Simulation summary

Boltzmann equation in the hybrid HSE06 predicts that Al<sub>3</sub>InP<sub>4</sub> (P-43m, #215) has a relative coherence contribution to the lattice thermal conductivity at 300 K (BTE, HSE06) of 0.65 %, a ratio of κ<sub>L</sub> along the most conductive direction to that along the least conductive at 300 K (Boltzmann transport, HSE06) of 1.00, a lowest principal lattice thermal conductivity (LTC) at 300 K from an HSE06 phonon BTE calculation of 36.30 W/(m K), a mode-averaged relative phonon linewidth ⟨Γ/ω⟩ (HSE06 + BTE, 300 K) of 0.40 %, a direction-averaged lattice thermal conductivity κ<sub>lat</sub> at 300 K from the HSE06 phonon BTE of 36.30 W/(m K) and an average lattice thermal conductivity at 300 K for a grain size of 20 nm (HSE06) of 6.43 W/(m K).
r2SCAN with HSE06 band edges predicts that MoSi2 on Si(001), with segregated Te (remark: this method failed its lab check) has a Φ<sub>Bn</sub> of 0.53 eV and a Φ<sub>Bp</sub> of 0.59 eV.
hybrid DFT (HSE06) gives NaClO<sub>3</sub> (P2<sub>1</sub>3, #198) a theoretical direct band gap of 7.52 eV and a theoretical E<sub>g</sub>^SOC of 7.51 eV.
DFT (r2SCAN) predicts that ZnRhHf<sub>4</sub> (P4/mmm, #123) (+2% biaxial strain parallel to (001)) has a density of electronic states g(E) within roughly 0.2 eV on either side of the Fermi level of 0.566 states/eV per atom, a strain-induced change in total energy of 9.248 meV atom⁻¹ and an average in-plane stress (tensile positive) of 3.857 GPa.
r2SCAN+rVV10 predicts that P<sub>2</sub>Se<sub>3</sub> (P2<sub>1</sub>/c, #14) has an enthalpy of formation of -0.07 eV per atom.
r2SCAN+U+rVV10 predicts that RbCoBr2F (P21/m) has a ⟨q<sub>Bader</sub>⟩(Rb) of 0.88 e, a ⟨q<sub>Bader</sub>⟩(Co) of 1.24 e, a ⟨q<sub>Bader</sub>⟩(Br) of -0.65 e and a ⟨q<sub>Bader</sub>⟩(F) of -0.81 e.
r2SCAN+rVV10 gives Ga<sub>2</sub>KCl<sub>7</sub> (Pna2<sub>1</sub>, #33) a lattice vibrational free energy at 50 K of 30 meV atom⁻¹, a lattice vibrational free energy at 100 K of 24 meV atom⁻¹, a lattice vibrational free energy at 200 K of -1 meV atom⁻¹, a lattice vibrational free energy at 298 K of -36 meV atom⁻¹, a lattice vibrational free energy at 600 K of -185 meV atom⁻¹ and a lattice vibrational free energy at 1000 K of -442 meV atom⁻¹.
DFT (PBEsol) gives Ni<sub>4</sub>Pd<sub>4</sub>Rh(110) (I4/mmm, #139) (film thickness 16.8 Å) a vacuum work function of 5.06 eV.
hybrid DFT (HSE06) predicts that Sn<sub>3</sub>Ca<sub>4</sub>GeN<sub>8</sub> (R-3m, #166) has a theoretical electronic band gap of 2.56 eV.
hybrid DFT (HSE06) gives promethium on the mercury site in BeHgSe<sub>2</sub> (Pna2<sub>1</sub>, #33) (remark: 4f levels left out) a charge-state transition level (+1/0) referenced to the VBM of 1.91 eV and a charge-state transition level (+1/0) under the CBM of 0.01 eV.
WC gives V<sub>6</sub>C<sub>3</sub>B (R3, #146) (remark: doubtful: it includes the strain energy of another functional's geometry) an enthalpy of formation of -0.51 eV per atom.
r2SCAN+rVV10 predicts that C<sub>5</sub>H<sub>10</sub>ClN<sub>3</sub> (P2<sub>1</sub>/c, #14) has a ⟨q<sub>Bader</sub>⟩(C) of 0.44 e, a ⟨q<sub>Bader</sub>⟩(H) of 0.24 e, a ⟨q<sub>Bader</sub>⟩(N) of -1.28 e and a ⟨q<sub>Bader</sub>⟩(Cl) of -0.77 e.
HSE06 + SOC gives p-type conduction in Mg<sub>7</sub>SiN<sub>6</sub> (Ibam, #72) a maximum power factor divided by relaxation time at 300 K of 5.6 ×10¹⁰ W/(m K² s), a maximum power factor divided by relaxation time at 600 K of 13 ×10¹⁰ W/(m K² s) and a maximum power factor divided by relaxation time at 900 K of 19 ×10¹⁰ W/(m K² s).
r2SCAN+rVV10 predicts that PtSe<sub>2</sub> (R-3m, #166) (T = 300 K) has a median heat-carrier speed in the most thermally conductive direction of 2.1 km/s and a median heat-carrier lifetime in the most thermally conductive direction of 33 ps.
DFT (r2SCAN) predicts that ScMg<sub>4</sub>S<sub>5</sub> (I4/mmm, #139) has a free-carrier plasma energy without interband screening of 2.57 eV, an unscreened plasma energy (minimum over polarisation directions) of 0.43 eV, an onset of interband transitions of 1.11 eV, a solar absorptivity of the opaque material of 77 %, a luminous transmittance T<sub>lum</sub> for a 10 nm thin film of 89 % and a hyperbolic bandwidth of 0.77 eV.
DFT (r2SCAN) predicts that PaS<sub>2</sub>O<sub>8</sub>Cl (P-3m1, #164) has a theoretical direct band gap of 2.23 eV and a theoretical E<sub>g</sub>^SOC of 1.86 eV.